Simulation summary

[r2SCAN] Li2ZnGeO4 [Pc]: ΔEf = -2.04 eV per atom